First-principles data

According to r²SCAN+U+rVV10, Mn$_3$Rb$_2$CsCl$_9$ (R-3m) has an energy above hull (E$_{hull}$) of 4 meV atom⁻¹ and a density of 3.30 g cm⁻³.

According to DFT (r2SCAN), IrNa$_4$O$_5$ (P-1) has an energy above hull (E$_{hull}$) of 0.0 meV atom⁻¹, an energy of cohesion of 4.03 eV per atom, a density of 5.13 g cm⁻³ and an E$_{form}$ (SOC) of -1.479 eV per atom.

According to r²SCAN+rVV10, C$_{19}$H$_{14}$N$_2$ (P-1) has an energy above hull (E$_{hull}$) of 187 meV atom⁻¹, an energy of cohesion of 5.36 eV per atom and a density of 1.35 g cm⁻³.

According to r²SCAN+rVV10, C$_{13}$H$_{17}$ClN$_4$O$_3$ (P-1) has an energy above hull (E$_{hull}$) of 287 meV atom⁻¹, an energy of cohesion of 4.63 eV per atom and a density of 1.56 g cm⁻³.